SnSiGe2 in R3m by PBE => unit-cell volume (hexagonal axes) 310.0 Å³, number of atoms in the cell 12
chalcopyrite copper gallium selenide in I-42d by HSE06 => unit cell volume (Z = 4) 354.6 Å³, volume per atom 22.16 Å³
CaTlSeI in R3m by rVV10 => unit cell volume (hexagonal axes) 409.3 Å³, number of formula units Z 3
Ta2WRe in Fm-3m by r2SCAN => cell volume V (16 atoms) 263.5 Å³, volume per atom 16.47 Å³
Cu2GeSeS2 in Imm2 by r2SCAN => volume of the conventional unit cell 232.1 Å³, number of formula units Z 2
PbCdTe2 in P3m1 by PBEsol => unit cell volume 156.6 Å³, number of atoms in the cell 4
vanadium digermanide (VGe2) in Fddd by PET-OMat-S (machine-learned potential) => unit cell volume 358.0 Å³, number of atoms in the cell 24
FePd3Al4 in P4/mmm by SevenNet-0 (machine-learned potential) => unit-cell volume 110.7 Å³, number of atoms in the cell 8, volume per atom 13.83 Å³
Hf2TiSSe5 in Cm by r2SCAN+D3(BJ) => cell volume V 426.9 Å³, number of formula units Z 2
Ni2GeSe4 in Fd-3m by r2SCAN => cell volume V (Z = 8) 1104 Å³, volume per atom 19.72 Å³
Mo2ZnN in P6_3/mmc by LDA => cell volume V (Z = 2) 96.98 Å³
LaInHgS3 in Cmcm by BEEF-vdW => conventional cell volume (24 atoms) 743.4 Å³
stannic oxide (SnO2) in I-4 by MACE-MPA-0 (machine-learned potential) => unit-cell volume (Z = 8) 588.2 Å³
HfZrZnGa in F222 by r2SCAN+SOC => volume of the unit cell (Z = 4) 289.9 Å³, volume per atom 18.12 Å³
B2 YCu by r2SCAN => volume of the unit cell 41.53 Å³, number of formula units Z 1
HgCrO2 in Pnma by PBE+U => unit-cell volume (Z = 4) 231.2 Å³